Calculated properties

Cu2BeSiS3Se in No. 8 | r2SCAN+SOC | unit cell volume: 277.0 Å³ | number of formula units Z: 2
RbLaPtO3 in No. 12 | r²SCAN | unit cell volume: 411.8 Å³ | number of formula units Z: 4
Rb2AgVTe4 in No. 70 | r2SCAN+rVV10 | unit cell volume: 2284 Å³ | number of atoms in the cell: 64
TaIr5BeP in No. 123 | r²SCAN | unit cell volume (Z = 1): 106.0 Å³ | volume per atom: 13.25 Å³
Ag2O3 in No. 224 | DFT-LDA | unit cell volume (Z = 2): 120.4 Å³
Ba6Ni5O15 in No. 155 | r²SCAN | unit cell volume (hexagonal axes, Z = 3): 1087 Å³
CsMn2Sb2 in No. 139 | GGA-PBE | unit cell volume: 306.1 Å³ | number of formula units Z: 2
Pd2Ga in No. 12 | HSE | unit cell volume: 177.0 Å³ | number of formula units Z: 4 | volume per atom: 14.75 Å³
TaMo in Fd-3m | PET-OMAD-S (machine-learned potential) | unit cell volume (Z = 8): 261.1 Å³
MgYNO in Pmc21 | GGA-PBEsol | unit cell volume: 113.5 Å³ | number of formula units Z: 2
NbRh2Zn in No. 71 | GGA-PBEsol | unit cell volume (Z = 2): 115.3 Å³ | volume per atom: 14.41 Å³
kotulskite (PdTe) | HSE | unit cell volume (4 atoms): 85.41 Å³ | volume per atom: 21.35 Å³
Zr4Ta4ZnAu3 in No. 107 | r2SCAN+D3(BJ)-ATM | unit cell volume: 451.6 Å³ | number of atoms in the cell: 24 | volume per atom: 18.81 Å³
Ga5P4As in No. 166 | MACE-MPA-0 (machine-learned potential) | unit cell volume (hexagonal axes): 517.4 Å³ | number of formula units Z: 3
IrGaAl2 in No. 63 | r²SCAN | unit cell volume: 257.3 Å³ | number of atoms in the cell: 16
V3Te in No. 223 | HSE | unit cell volume: 113.8 Å³ | number of formula units Z: 2
IrAsSe in No. 198 | r2SCAN+rVV10 | unit cell volume: 211.1 Å³ | number of atoms in the cell: 12
ZrPtSe2Te2 in No. 156 | SCAN+rVV10 | unit cell volume: 154.0 Å³ | number of formula units Z: 1
Ge11Si6 in No. 82 | HSE | unit cell volume (Z = 4): 1484 Å³
PtCu2Al3 in P4/mmm | OFR2 | unit cell volume: 80.43 Å³ | number of formula units Z: 1
Rb2Cd(CO3)2 in No. 166 | r²SCAN | unit cell volume (hexagonal axes): 471.6 Å³ | number of atoms in the cell: 33
HfO2 in No. 62 | PBE0 | unit cell volume: 170.2 Å³ | number of atoms in the cell: 12 | volume per atom: 14.18 Å³
BiCdO2I in No. 12 | r2SCAN+rVV10 | unit cell volume: 436.6 Å³ | number of formula units Z: 4
Sc2Ti3Ir in R-3m | r²SCAN | unit cell volume (hexagonal axes): 338.0 Å³ | number of atoms in the cell: 18